half-Heusler ScPdBi / r2SCAN with spin–orbit coupling (remark: The undoped crystal's own electrons and holes change the coefficient by 10 μV/K or more up to 10¹⁹ per cm³ at 300 K, up to 10²⁰ at 600 K and up to 10²⁰ at 900 K, and the second set's often at heavier doping and lower temperature too. Those values hang on the gap, and on giving electrons and holes the same relaxation time. HSE06 gives these bands a gap of 0.24 eV) / intrinsic S at T = 300 K (DOS scattering model): 287 μV/K / intrinsic S at T = 600 K (DOS scattering model): 170 μV/K / intrinsic S at T = 900 K (DOS scattering model): 130 μV/K
AuSe2 in Pma2 / r2SCAN / formation energy from the elements: -0.05 eV/atom
SrZrSi2O7 in C2, monoclinic / r2SCAN (remark: signs depend on the cell's orientation) / piezoelectric strain coefficient d34: -8.7 pC/N / piezoelectric strain coefficient d36: 0.1 pC/N
Sr2MnSnO6 in I4/m, tetragonal / r2SCAN / frequency of the lowest Γ-point optical mode (negative values denote imaginary frequencies): 31.48 cm-1